Computed values

Cr2SeSBr2 [Pmm2] / r²SCAN+rVV10 / spontaneous magnetization: 0.51 T